DFT results

Calculations on double perovskite La2LiO6Ta with an optimally tuned hybrid with spin-orbit coupling yield a theoretical bandgap of 6.20 eV.